Simulation summary

At the r2SCAN+rVV10 level, monoclinic barium lanthanum manganese telluride (BaLaMnTe4) (P2_1/m, monoclinic) shows an average volume of barium atoms by Bader partitioning of 28.5 Å³, an average volume of lanthanum atoms by Bader partitioning of 23.6 Å³, an average volume of manganese atoms by Bader partitioning of 15.2 Å³ and an average volume of tellurium atoms by Bader partitioning of 42.6 Å³.

At the r2SCAN meta-GGA level, orthorhombic lanthanum bismuth fluoride (La2BiF11) (Ibam, orthorhombic) shows an average volume of lanthanum atoms by Bader partitioning of 19.0 Å³, an average volume of bismuth atoms by Bader partitioning of 10.8 Å³ and an average volume of fluorine atoms by Bader partitioning of 15.6 Å³.

According to r2SCAN+rVV10, Ba7Bi4O (C2/m) has an average volume of barium atoms by Bader partitioning of 33.4 Å³, an average volume of bismuth atoms by Bader partitioning of 66.0 Å³ and an average volume of oxygen atoms by Bader partitioning of 24.4 Å³.

At the r2SCAN+rVV10 level, monoclinic zirconium titanium selenide (ZrTi2Se6) (C2/m, monoclinic) shows an average volume of zirconium atoms by Bader partitioning of 13.0 Å³, an average volume of titanium atoms by Bader partitioning of 9.6 Å³ and an average volume of selenium atoms by Bader partitioning of 30.6 Å³.

According to r2SCAN meta-GGA, ZrCrCo4 (F-43m) has an average volume of zirconium atoms by Bader partitioning of 13.2 Å³, an average volume of chromium atoms by Bader partitioning of 12.7 Å³ and an average volume of cobalt atoms by Bader partitioning of 13.3 Å³.

According to r2SCAN meta-GGA, Sr2P2TeO9 (P-1) has an average volume of strontium atoms by Bader partitioning of 17.0 Å³, an average volume of phosphorus atoms by Bader partitioning of 2.8 Å³, an average volume of tellurium atoms by Bader partitioning of 17.5 Å³ and an average volume of oxygen atoms by Bader partitioning of 15.2 Å³.

At the r2SCAN meta-GGA level, Pd4Ge (P-1) shows an average volume of palladium atoms by Bader partitioning of 15.6 Å³ and an average volume of germanium atoms by Bader partitioning of 12.5 Å³.

At the r2SCAN meta-GGA level, monoclinic Y2Sc2C2N (C2/m, monoclinic) shows an average volume of yttrium atoms by Bader partitioning of 15.7 Å³, an average volume of scandium atoms by Bader partitioning of 12.7 Å³, an average volume of carbon atoms by Bader partitioning of 20.2 Å³ and an average volume of nitrogen atoms by Bader partitioning of 17.9 Å³.

At the r2SCAN+rVV10 level, tetragonal Fr2SbCl5 (I4mm, tetragonal) shows an average volume of francium atoms by Bader partitioning of 41.5 Å³, an average volume of antimony atoms by Bader partitioning of 23.1 Å³ and an average volume of chlorine atoms by Bader partitioning of 33.1 Å³.

At the r2SCAN meta-GGA level, monoclinic NaCO2Cl (C2/m, monoclinic) shows an average volume of sodium atoms by Bader partitioning of 9.0 Å³, an average volume of carbon atoms by Bader partitioning of 4.8 Å³, an average volume of oxygen atoms by Bader partitioning of 20.1 Å³ and an average volume of chlorine atoms by Bader partitioning of 37.2 Å³.

According to r2SCAN meta-GGA, tetragonal intermetallic Zr2Pt2Al (P4/mbm, tetragonal) has an average volume of zirconium atoms by Bader partitioning of 13.4 Å³, an average volume of platinum atoms by Bader partitioning of 25.7 Å³ and an average volume of aluminum atoms by Bader partitioning of 15.7 Å³.

According to r2SCAN+rVV10, Na2AgBr3 (Immm) has an average volume of sodium atoms by Bader partitioning of 9.3 Å³, an average volume of silver atoms by Bader partitioning of 20.4 Å³ and an average volume of bromine atoms by Bader partitioning of 36.7 Å³.

At the r2SCAN+rVV10 level, KAg2Zn2Cl7 (R32) shows an average volume of potassium atoms by Bader partitioning of 20.8 Å³, an average volume of silver atoms by Bader partitioning of 27.3 Å³, an average volume of zinc atoms by Bader partitioning of 12.5 Å³ and an average volume of chlorine atoms by Bader partitioning of 33.4 Å³.

At the r2SCAN meta-GGA level, hexagonal K2ThSi3O9 (P6_3/m, hexagonal) shows an average volume of potassium atoms by Bader partitioning of 21.5 Å³, an average volume of thorium atoms by Bader partitioning of 18.4 Å³, an average volume of silicon atoms by Bader partitioning of 2.8 Å³ and an average volume of oxygen atoms by Bader partitioning of 18.3 Å³.

At the r2SCAN meta-GGA level, SrCaCu (C2/m) shows an average volume of strontium atoms by Bader partitioning of 27.1 Å³, an average volume of calcium atoms by Bader partitioning of 30.5 Å³ and an average volume of copper atoms by Bader partitioning of 42.8 Å³.

At the r2SCAN meta-GGA level, tetragonal Cd2OSe (I-42d, tetragonal) shows an average volume of cadmium atoms by Bader partitioning of 19.5 Å³, an average volume of oxygen atoms by Bader partitioning of 15.1 Å³ and an average volume of selenium atoms by Bader partitioning of 32.2 Å³.

According to r2SCAN meta-GGA, Ag3SF (C2/m) has an average volume of silver atoms by Bader partitioning of 18.0 Å³, an average volume of sulfur atoms by Bader partitioning of 19.3 Å³ and an average volume of fluorine atoms by Bader partitioning of 12.9 Å³.

At the r2SCAN meta-GGA level, hexagonal Ti2SbN (P6_3/mmc, hexagonal) shows an average volume of titanium atoms by Bader partitioning of 9.8 Å³, an average volume of antimony atoms by Bader partitioning of 26.0 Å³ and an average volume of nitrogen atoms by Bader partitioning of 12.4 Å³.

According to r2SCAN meta-GGA, triclinic intermetallic Ta4Nb5Pd2 (P-1, triclinic) has an average volume of tantalum atoms by Bader partitioning of 17.3 Å³, an average volume of niobium atoms by Bader partitioning of 16.6 Å³ and an average volume of palladium atoms by Bader partitioning of 19.2 Å³.

At the r2SCAN meta-GGA level, cubic lithium tantalum oxide (LiTaO3) (P2_13, cubic) shows an average volume of lithium atoms by Bader partitioning of 3.1 Å³, an average volume of tantalum atoms by Bader partitioning of 9.2 Å³ and an average volume of oxygen atoms by Bader partitioning of 13.7 Å³.

According to r2SCAN+rVV10, monoclinic LiTlHPO3 (C2, monoclinic) has an average volume of lithium atoms by Bader partitioning of 2.9 Å³, an average volume of thallium atoms by Bader partitioning of 28.5 Å³, an average volume of hydrogen atoms by Bader partitioning of 10.4 Å³, an average volume of phosphorus atoms by Bader partitioning of 3.7 Å³ and an average volume of oxygen atoms by Bader partitioning of 16.3 Å³.

According to r2SCAN+rVV10, monoclinic GaSbTe3 (P2_1/m, monoclinic) has an average volume of gallium atoms by Bader partitioning of 18.4 Å³, an average volume of antimony atoms by Bader partitioning of 26.1 Å³ and an average volume of tellurium atoms by Bader partitioning of 40.6 Å³.

According to r2SCAN+rVV10, InZrTe2 (P-3m1) has an average volume of indium atoms by Bader partitioning of 29.6 Å³, an average volume of zirconium atoms by Bader partitioning of 15.6 Å³ and an average volume of tellurium atoms by Bader partitioning of 36.5 Å³.

According to r2SCAN meta-GGA, tetragonal lanthanum nickel zinc arsenide (La2Ni4ZnAs3) (P-4m2, tetragonal) has an average volume of lanthanum atoms by Bader partitioning of 20.3 Å³, an average volume of nickel atoms by Bader partitioning of 13.7 Å³, an average volume of zinc atoms by Bader partitioning of 14.2 Å³ and an average volume of arsenic atoms by Bader partitioning of 19.6 Å³.